DFT results

r2SCAN+rVV10 predicts that In2Se3 (indium(III) selenide) [Cc] has a unit cell volume of 522.4 Å³ and a number of atoms in the cell of 20.

DFT-r2SCAN gives SrPtWO6 [P312] a cell volume of 127.2 Å³ and a number of atoms in the cell of 9.

DFT-r2SCAN gives Ni6GaAl [P4/mmm] a unit cell volume of 88.16 Å³, a number of formula units Z of 1 and a volume per atom of 11.02 Å³.

DFT-PBEsol gives Ga7NSb6 [I-4m2] a unit cell volume (Z = 2) of 712.4 Å³ and a volume per atom of 25.44 Å³.

DFT-PBEsol gives ZrP (zirconium monophosphide) [Fm-3m] a volume of the conventional unit cell (8 atoms) of 143.6 Å³ and a volume per atom of 17.95 Å³.

vdW-DF3-opt2 gives LiLaCoCu [C2] a conventional cell volume (Z = 2) of 148.4 Å³ and a volume per atom of 18.55 Å³.

DFT-PBEsol gives La2Ru3Pd4 [Fmmm] a cell volume (Z = 4) of 641.0 Å³.

DFT-HSE06 predicts that Al4CO4 (aluminum tetraoxycarbide) [Cmc2_1] has a conventional cell volume of 446.0 Å³ and a number of formula units Z of 4.

DFT-r2SCAN predicts that CuBO3 [R-3c] has a unit cell volume (hexagonal axes) of 254.7 Å³ and a number of formula units Z of 6.

DFT-r2SCAN predicts that Cu3TaS3Se [R3m] has a volume of the conventional unit cell (hexagonal axes) of 508.7 Å³ and a number of atoms in the cell of 24.

PET-MAD-S 1.6 (machine-learned potential) predicts that Pt2Pd2Zn [C2/m] has a conventional cell volume of 148.1 Å³ and a number of formula units Z of 2.

r2SCAN+rVV10 predicts that HfTe3 (hafnium tritelluride) [P2_1/m] has a volume of the conventional unit cell of 233.0 Å³, a number of formula units Z of 2 and a volume per atom of 29.12 Å³.

rev-vdW-DF2 predicts that α-germanium selenide [Pnma] has a unit cell volume (Z = 4) of 187.6 Å³ and a volume per atom of 23.45 Å³.

LAK predicts that BaMg2Bi2 [P-3m1] has a cell volume V (5 atoms) of 180.8 Å³.

DFT (LDA) gives Ta2NbN3 [R32] a volume of the unit cell (hexagonal axes) of 189.1 Å³ and a number of atoms in the cell of 18.

DFT-r2SCAN gives V2Ni3Si [P63/mmc] a volume of the unit cell (Z = 2) of 140.0 Å³ and a volume per atom of 11.67 Å³.

DFT-PBEsol predicts that Pb2HfZrO6 [P4mm] has a cell volume V (10 atoms) of 142.1 Å³.

DFT-r2SCAN predicts that Zr6FePd2 [P-62m] has a unit cell volume of 176.3 Å³, a number of atoms in the cell of 9 and a volume per atom of 19.59 Å³.

DFT-HSE06 gives Ca5Ir3S12 [P-62m] a conventional cell volume (Z = 1) of 401.0 Å³.

SevenNet-l3i5 (machine-learned potential) gives LuOH [R-3m] a cell volume V (hexagonal axes, 18 atoms) of 211.4 Å³.

r2SCAN+D4 gives (P3N3Br2Cl4)(Br2) [P1] a unit cell volume (14 atoms) of 381.8 Å³.

DFT-r2SCAN predicts that PdPtAl4 [P4/mmm] has a volume of the unit cell (6 atoms) of 102.8 Å³.

DFT-PBEsol predicts that W5Te8 [C2/m] has a cell volume of 602.8 Å³ and a number of atoms in the cell of 26.

DFT-r2SCAN predicts that LiTi2N3 [C2/m] has a unit-cell volume of 223.9 Å³ and a number of formula units Z of 4.